Computed values

DFT (r2SCAN) predicts that AlRhO3 (C2/m) has a theoretical density of 5.60 g/cc, a ΔE vs. competing phases of 91 meV atom⁻¹ and an energy of cohesion of 5.54 eV per atom.
DFT (PBEsol) predicts that orthorhombic ordered ZrIn0.5Al0.25Ga0.25 (Cmmm) (+2% biaxial strain in (001), no Poisson relaxation) has a D(E) averaged from about 0.4 eV below to about 0.4 eV above EF of 0.699 states/eV per atom, an elastic strain energy of 12.18 meV atom⁻¹ and an avg. in-plane stress (+ = tension) of 4.645 GPa.
r2SCAN+rVV10 gives monoclinic ordered SrTe0.75S0.25 (P2/c) a zz component of the S electric-field-gradient tensor in its principal axis system of -0.60 ×10²¹ V/m², a S-site field-gradient asymmetry parameter of 0.61, an absolute value of the nuclear quadrupole coupling constant of sulfur of 1.00 MHz and a position of the highest-frequency peak in the sulfur NQR spectrum of 0.533 MHz.
DFT (r2SCAN) gives orthorhombic ScGa5 (Cmmm) a plasma energy ħω_p of 6.63 eV, an rms electron group velocity at EF of 7.69 ×10⁵ m/s, a ρλ of 9.67 ×10⁻¹⁶ Ω m², a smallest principal plasma frequency of 6.01 eV, a largest intraband plasma frequency of 7.35 eV and an electrical resistivity times electron mean free path (ρ·λ) for transport along the best axis of 8.63 ×10⁻¹⁶ Ω m².